Calculated properties

GGA-PBEsol gives PdAu2Zn (space group I-4m2) a formation energy of -0.27 eV/atom.

r2SCAN meta-GGA predicts that HfCoAs2 (space group P4/nmm) has a formation energy of -0.61 eV/atom.

r2SCAN meta-GGA predicts that Sr2Rh4GaSb3 (space group P-4m2) has a formation energy of -0.78 eV/atom.

r2SCAN meta-GGA predicts that L21 Fe2TiGa has a formation energy of -0.19 eV/atom.

DFT-LDA gives AgMn2TlTe4 (space group I-42m) (remark: doubtful: it includes the strain energy of another functional's geometry) a formation energy of 0.18 eV/atom.

HSE06 hybrid DFT predicts that MnGeO3 (space group R32) (remark: not the ground state) has a formation energy of -1.73 eV/atom.

r²SCAN+rVV10 predicts that Li4CaSb2 (space group R-3m) has a formation energy of -0.88 eV/atom.

r2SCAN meta-GGA predicts that MgCu2SiSe4 (space group I-42m) has a formation energy of -0.65 eV/atom.

GGA-PBEsol predicts that SrHOI (space group P6_3mc) has a formation energy of -1.96 eV/atom.

r2SCAN meta-GGA gives Pd2AgCd3 (space group P4/mmm) a formation energy of -0.33 eV/atom.

r2SCAN meta-GGA predicts that SbF3 (space group Ama2) has a formation energy of -2.48 eV/atom. Measurements on it find a formation enthalpy of -915.5 kJ/mol (orthorhombic, 298 K).

r2SCAN meta-GGA predicts that FeNi4Rh (space group Amm2) has a formation energy of -0.06 eV/atom.

r²SCAN+rVV10 predicts that RbCuSe (space group P63/mmc) has a formation energy of -0.78 eV/atom.

RPA@r²SCAN gives SrHBr2 (space group Pm) a formation energy of -1.89 eV/atom.

r²SCAN+rVV10 gives P2Te2S9 (space group Cc) a formation energy of -0.06 eV/atom.

r²SCAN+rVV10 gives K2Er2PaS6 (space group C2/m) a formation energy of -2.11 eV/atom.

r2SCAN meta-GGA predicts that Zr2N2Te (space group P-3m1) has a formation energy of -1.65 eV/atom.

GGA-PBEsol predicts that Li2SrSiO4 (space group I-42m) has a formation energy of -2.76 eV/atom.

r2SCAN meta-GGA predicts that Pd7ZnSb2As2 (space group I4/mmm) (remark: doubtful: it includes the strain energy of another functional's geometry) has a formation energy of -0.35 eV/atom.

r²SCAN+rVV10 gives Ge2NbF9 (space group P-3c1) a formation energy of -2.76 eV/atom.

r²SCAN+rVV10 gives La4Bi3 (space group I-43d) a formation energy of -1.13 eV/atom.

r²SCAN+U gives Cs2LiNiF6 (space group C2/m) a formation energy of -2.68 eV/atom.

r²SCAN+D3(BJ) predicts that GeSnS2Se2 (space group Cm) has a formation energy of -0.37 eV/atom.

HSE06 hybrid DFT gives Cs3Mn3InAsF9 (space group C222) a formation energy of -2.52 eV/atom.